Simulation summary

monoclinic FeCo₁₆Ge₇O₃₂ (Cm) / HSE / cell volume: 1154 Å³ / number of atoms in the cell: 112
rhombohedral Fe₂Ni₃GeO₈ (R3̄m) / r²SCAN / unit cell volume (hexagonal axes): 422.5 Å³ / number of formula units Z: 3
monoclinic Co₃Ge₅Si (C2/m) / r²SCAN / unit cell volume: 584.3 Å³ / number of atoms in the cell: 36
Zn₂SiO₄-III (Pnma) / r²SCAN / unit cell volume: 346.6 Å³ / number of atoms in the cell: 28
tetragonal GaZn₂PN₄ (I4̄) / r²SCAN / unit cell volume: 169.6 Å³ / number of formula units Z: 2 / volume per atom: 10.60 Å³
orthorhombic AlAu₄Ca (Cmcm) / r²SCAN / cell volume V (24 atoms): 466.8 Å³
MgHg2Zn3Te6 (P3m1) / optB88-vdW / unit cell volume: 389.4 Å³ / number of formula units Z: 1 / volume per atom: 32.45 Å³
xenotime YPO₄ (I4₁/amd) / HSE06+D3 / unit-cell volume: 280.8 Å³ / number of atoms in the cell: 24
rhombohedral Hg₆MgTe₇ (R3m) / r²SCAN / conventional cell volume (hexagonal axes): 1483 Å³ / number of atoms in the cell: 42 / volume per atom: 35.32 Å³
Ta2WRe (P4/mmm) / r²SCAN / conventional cell volume (4 atoms): 65.76 Å³
anatase-type IrO₂ / GGA-PBEsol / unit cell volume (Z = 4): 144.0 Å³
tetragonal TaP (I4₁md) / CHGNet 0.3.0 (machine-learned potential) / volume of the unit cell: 127.8 Å³ / number of formula units Z: 4